Computed values

r²SCAN+rVV10 predicts that SrLa₂InN (strontium lanthanum indium nitride) [P4/mmm] has a field gradient Vzz (N) of 1.54 ×10²¹ V/m², a field gradient's asymmetry (N) of 0.00, a quadrupole coupling size (N) of 0.763 MHz and a highest NQR line (N) of 0.572 MHz.

r²SCAN with HSE06 band edges gives chlorine on the oxygen site in Ba1 Cl1 O2 Sb1 [Cmcm] (under the most favorable growth conditions for the defect) a formation energy with Fermi level at valence band top (charge 0) of 3.37 eV and a formation energy with Fermi level at valence band top (charge -1) of 6.47 eV.

HSE06 gives K₂Pb₂O₃ (potassium lead oxide) [I2₁3] a calculated band gap of 2.3 eV.

r²SCAN+rVV10 gives CsB₅O₆(OH)₄·2H₂O [C2/c] an energy above hull of 2 meV/atom, a cohesive energy of 5.19 eV/atom and a density of 2.33 g/cm³.

r2SCAN gives YNiAuSi2 [I-4m2] a unscreened plasma energy of free electrons of 5.06 eV, a least unscreened plasma energy over polarisations of 4.57 eV, a lowest plasmon of 16.04 eV, a sunlight absorbed by an opaque piece of 46 %, a daylight through a 10 nm film of 34 % and a width of hyperbolic range of 0.00 eV.

r2SCAN gives NaTlCu12Al16Th2O48 [Cmmm] a volume of 9 Å³ per atom.

HSE06+SOC predicts that In₃AlN₄ (indium aluminum nitride) [Cm] has a undoped conductivity over relaxation time (900 K) of 0.0010 ×10¹⁸ per Ω m s.

r2SCAN gives KBiTe2O8 [C2/c] a quadrupole coupling size (Bi) of 91.0 MHz, a highest NQR line (Bi) of 14.8 MHz, a field gradient Vzz (Te) of 12.1 ×10²¹ V/m² and a field gradient's asymmetry (Te) of 0.86.